Calculated properties

Q: What does r²SCAN give for cubic MnCoRhGe (F-43m)?
A: The heat capacity at constant volume (50 K) is 18.0 J/(mol K), the heat capacity at constant volume (100 K) is 55.6 J/(mol K), the heat capacity at constant volume (200 K) is 84.8 J/(mol K), the heat capacity at constant volume (298 K) is 92.4 J/(mol K), the heat capacity at constant volume (600 K) is 98.0 J/(mol K) and the heat capacity at constant volume (1000 K) is 99.2 J/(mol K).

Task: estimate the r²SCAN result for trigonal Hf4CP2N (P-3m1).
Answer: E_hull 97 meV per atom, atomization energy per atom 6.98 eV atom⁻¹, density of states at the Fermi level 0.33 per eV per atom, band-structure Sommerfeld coefficient γ_band 6.16 mJ/(mol K²), density 11.2 g/cc and formation enthalpy with spin-orbit coupling -1.403 eV atom⁻¹